| Compound | Symmetry | Case | Method | Thermopower at 600 K for a doping level of 1e+18 cm⁻³ [μV/K] | Thermopower at 600 K for a doping level of 1e+19 cm⁻³ [μV/K] | Thermopower at 600 K for a doping level of 1e+20 cm⁻³ [μV/K] | Thermopower at 600 K for a doping level of 1e+21 cm⁻³ [μV/K] |
|---|---|---|---|---|---|---|---|
| CdZnSi₂P₄ | I4̄, #82 | holes | HSE06 + spin-orbit coupling | 670 | 472 | 284 | 128 |